monoclinic Ni<sub>5</sub>Sb (No. 12) | r²SCAN (remark: the magnetic order is undecided) | net magnetic moment 1.60 μB per formula unit
Bi4MgTe7 (P-3m1) | HSE06+D3 | total spin moment 0.00 μB/formula unit
tetragonal BrCs<sub>2</sub>F<sub>6</sub>Fe (No. 139) | r²SCAN (remark: another spin order may be lower) | total spin moment 5.0 μB/formula unit
monoclinic Sb<sub>3</sub>Te<sub>6</sub>Tl<sub>2</sub> (No. 12) | r2SCAN+rVV10 | net magnetic moment 0.00 μB per formula unit
Fe2CoNi (Pmmm) | BEEF-vdW | total spin moment 7.25 μB/formula unit
trigonal O<sub>9</sub>Sr<sub>3</sub>Ta<sub>2</sub>Zn (No. 164) | r²SCAN | net magnetic moment 0.00 μB/formula unit
GdTeF (P4/nmm) | PBEsol (remark: another spin order may be lower) | magnetic moment 7.00 μB per formula unit
9R-BaRuO3 (R-3m) | BLYP | net magnetic moment 0.01 μB/formula unit
monoclinic HgNO<sub>3</sub> (No. 12) | r2SCAN+D4 | net magnetic moment 0.00 μB/formula unit
monoclinic AlMgO<sub>4</sub>Sc (No. 10) | r²SCAN | net magnetic moment 0.00 μB per formula unit
rhombohedral Ca<sub>2</sub>O<sub>8</sub>PbV<sub>2</sub> (No. 160) | PBE+U | total magnetic moment per formula unit 0.00 μB
Ba2LaCo3O7 (P1) | PBE+U (remark: another spin order may be lower) | net magnetic moment 8.00 μB per formula unit
orthorhombic BaCaSn<sub>2</sub> (No. 63) | r²SCAN | total spin moment 0.00 μB per formula unit
rhombohedral Co<sub>3</sub>CuSi<sub>4</sub> (No. 146) | r²SCAN | total magnetic moment per formula unit 0.00 μB
orthorhombic ClInO (No. 59) | r2SCAN+rVV10 | net moment m per formula unit 0.00 μB
orthorhombic CeS<sub>4</sub>Sc<sub>2</sub> (No. 63) | r²SCAN (remark: the magnetic order is undecided) | total spin moment 1.24 μB per formula unit